First-principles data

largely disordered AlZn on amorphous Al2O3 with 4.5 O/nm² between them | r2SCAN with HSE06 band edges (remark: a learned potential made the glass; doubtful) | hole barrier 4.654 eV
InGe3C3N (Pm, No. 6) | DFT-HSE06 | calculated band gap 2.70 eV
MgMnGa4Se8 (C2, No. 5), at 300 K | r2SCAN+rVV10 | median free path (heat carriers) 84 nm | median speed (heat carriers) 2.1 km/s | median lifetime (heat carriers) 41 ps
In2SiTe (I-42d), temperature: 300 | r2SCAN+rVV10 | lattice thermal conductivity along c at 300 K by the Boltzmann equation in r2SCAN 5.48 W/(m K)
Rh5Ga4Ge (P4/mmm, No. 123) | DFT-r2SCAN | shear modulus 55.5 GPa | Young's modulus 153 GPa | Poisson ratio 0.38 | density 10.5 g/cm³ | hydrostatic bulk modulus 206 GPa | universal anisotropy index 1.4
Ti4Zn2In5 (P2/m, No. 10) | DFT-r2SCAN | states at the Fermi level per eV per atom of its element (Ti 3d) 0.66 | states at the Fermi level per eV per atom of its element (Zn 3d) 0.013 | states at the Fermi level per eV per atom of its element (In 5s) 0.009 | states at the Fermi level per eV per atom of its element (In 5p) 0.11
ordered Hf0.5Zr0.5O2 (P-421m, No. 113) | DFT-r2SCAN | energy of formation -3.72 eV per atom
TlCeP2S7 (P21/c, No. 14) | r2SCAN+rVV10 | field gradient Vzz (Tl) -2.91 ×10²¹ V/m² | field gradient's asymmetry (Tl) 0.78
RbNa2BO3 (Pmmn, No. 59), Be(B) | r2SCAN with HSE06 band edges (remark: further charges may be stable) | unpaired electrons (charge 0) 1 | unpaired electrons (charge -1) 0.00
ordered Hf0.375Zr0.625N (R-3m, No. 166) | r2SCAN, at 300 K with vibrations | volume at 300 K with vibrations by r2SCAN 12.00 Å³ per atom
Fe2BeSi (I4/mmm) | DFT-r2SCAN | density 6.24 g/cm³ | energy above competing phases 72 meV/atom | cohesive energy 4.62 eV/atom | states at Fermi level 0.55 per eV per atom
Cr2(SO4)3 (R-3), (0001) surface, ending in Cr over 3 O | r2SCAN+U | calculated gap at face 1.80 eV